Computed values

At the DFT-PBE level, marcasite-type RuSb2 shows a cell volume (6 atoms) of 130.8 Å³.
According to DFT-HSE06, Ca2Cu3Ga (R-3m, no. 166) has a unit cell volume (hexagonal axes) of 336.8 Å³ and a number of atoms in the cell of 18.